Compound; Symmetry; Functional; Result
orthorhombic strontium gold antimonide (SrAu2Sb); Cmcm; r2SCAN; formation energy -0.7 eV/atom
monoclinic sodium magnesium manganese oxide (Na2MgMnO4); P2/m; r2SCAN+U; elastic constant (C46) 7.3 GPa